{"formula": "NSi3Ta5", "sg": "P63/mcm", "case": "isolated Cr solute atom", "xc": "PBEsol", "solution energy of Cr on the Ta site [eV]": -0.37, "ΔH_sol(Cr on Ta site) at saturation [eV]": 0.11, "misfit volume of substitutional chromium on the tantalum sublattice [Å^3]": -6.3}